{"formula": "MnTaMoIr", "sg": "#216", "xc": "MS-B86bl", "remark": "doubtful", "cell volume (Z = 4) [Å³]": 241.1}
{"formula": "CaMgAl", "sg": "#74", "xc": "r2SCAN", "unit cell volume [Å³]": 291.6, "number of formula units Z": 4}
{"formula": "Pt6In2BP", "sg": "#107", "xc": "r2SCAN", "unit cell volume [Å³]": 342.6, "number of atoms in the cell": 20}
{"formula": "In3NAsSb", "sg": "#8", "xc": "HSE06", "cell volume (12 atoms) [Å³]": 308.2}
{"formula": "Nb2CSi", "sg": "P-6m2", "xc": "PET-OMAD-S (machine-learned potential)", "unit cell volume [Å³]": 54.30, "number of atoms in the cell": 4, "volume per atom [Å³]": 13.57}
{"formula": "KPuSn2F8", "sg": "#2", "xc": "r2SCAN+U", "cell volume [Å³]": 215.9, "number of formula units Z": 1, "volume per atom [Å³]": 17.99}
{"formula": "YMgBePN4", "sg": "#82", "xc": "r2SCAN", "volume of the conventional unit cell (Z = 2) [Å³]": 164.5}
{"formula": "Be3ZnS3Te", "sg": "#6", "xc": "PBEsol", "unit cell volume [Å³]": 139.0, "number of formula units Z": 1, "volume per atom [Å³]": 17.37}
{"formula": "Ti3Pt3CuSb2", "sg": "P3m1", "xc": "r2SCAN", "unit cell volume [Å³]": 171.8, "number of atoms in the cell": 9}
{"formula": "rock-salt ZnTe", "sg": "Fm-3m", "xc": "r2SCAN+rVV10", "unit-cell volume (8 atoms) [Å³]": 184.9, "volume per atom [Å³]": 23.11}
{"formula": "CuMnVO4", "sg": "#63", "xc": "r2SCAN+U", "cell volume (28 atoms) [Å³]": 325.6, "volume per atom [Å³]": 11.63}
{"formula": "WC", "sg": "#186", "xc": "r2SCAN", "unit cell volume (Z = 2) [Å³]": 50.11}
{"formula": "stannite Cu2HgSnTe4", "xc": "r2SCAN+rVV10", "unit cell volume [Å³]": 475.7, "number of formula units Z": 2}
{"formula": "LaAgLi", "sg": "#187", "xc": "PET-OMat-S (machine-learned potential)", "cell volume V [Å³]": 74.50, "number of atoms in the cell": 3}
{"formula": "PdSnSe4", "sg": "P2/c", "xc": "HSE06+D3", "volume of the conventional unit cell [Å³]": 265.2, "number of formula units Z": 2}
{"formula": "NbTeSe4", "sg": "#14", "xc": "vdW-DF3-opt2", "unit-cell volume (24 atoms) [Å³]": 628.3}
{"formula": "ZnS", "sg": "#136", "xc": "PBEsol+D3(BJ)", "unit cell volume (8 atoms) [Å³]": 157.6}
{"formula": "BaNiSn3", "sg": "#107", "xc": "r2SCAN", "unit cell volume (10 atoms) [Å³]": 256.3}
{"formula": "Ti2Zn2InGa", "sg": "P-6m2", "xc": "PBEsol", "volume of the unit cell [Å³]": 96.17, "number of formula units Z": 1}
{"formula": "IrCuAl2", "sg": "Cmme", "xc": "r2SCAN+rVV10", "cell volume V [Å³]": 211.2, "number of formula units Z": 4, "volume per atom [Å³]": 13.20}
{"formula": "W3S5Se", "sg": "#8", "xc": "r2SCAN+D3(BJ)-ATM", "unit cell volume (Z = 2) [Å³]": 336.3}
{"formula": "wurtzite AlAs", "sg": "P63mc", "xc": "GFN1-xTB (tight binding)", "volume of the conventional unit cell [Å³]": 86.74, "number of atoms in the cell": 4, "volume per atom [Å³]": 21.69}
{"formula": "Li6LaSb3", "sg": "#166", "xc": "r2SCAN", "unit cell volume (hexagonal axes, Z = 3) [Å³]": 628.8}
{"formula": "MnCo2Al3", "sg": "#123", "xc": "PBEsol", "conventional cell volume (6 atoms) [Å³]": 69.90}